1. Zr6PTe2 (P-62m): r²SCAN formation energy from the elements -0.84 eV/atom
2. Ba2BiPdO6 (C2/m): r²SCAN formation energy from the elements -1.72 eV/atom
3. YbScAlSi2 (P4_2/mnm): r²SCAN formation energy from the elements -0.69 eV/atom
4. Ti2MoAl (Fm-3m): PET-OMAD-S (machine-learned potential) formation energy from the elements -0.30 eV/atom
5. FeB-type titanium monosilicide (Pnma): r²SCAN formation energy from the elements -0.79 eV/atom [measured: formation enthalpy = -39.2 kcal/mol (298 K)]
6. LiDyZrS4 (Imma): r²SCAN formation energy from the elements -1.99 eV/atom
7. Tl2CaNb2O7 (C2/m): r²SCAN+rVV10 formation energy from the elements -2.54 eV/atom
8. Ti3FeC (Cmcm): r²SCAN formation energy from the elements -0.40 eV/atom
9. Na3Pa2NpN6 (C2/m): r²SCAN formation energy from the elements -1.32 eV/atom
10. BaGd2ZnO5 (Pnma): PBE0 formation energy from the elements -2.92 eV/atom
11. CdIrAsO6 (P-31c): r²SCAN formation energy from the elements -1.14 eV/atom
12. YWN3 (Pna21): r²SCANh formation energy from the elements -1.17 eV/atom
13. RuPd3P5 (P2_1/c): r²SCAN+rVV10 formation energy from the elements -0.50 eV/atom
14. ZnPuF6·3H2O (P-1): r²SCAN+U formation energy from the elements -2.20 eV/atom
15. Li3NbO4 (Imm2): GGA-PBEsol formation energy from the elements -2.23 eV/atom
16. YCo2BC (Cmcm): r²SCAN formation energy from the elements -0.26 eV/atom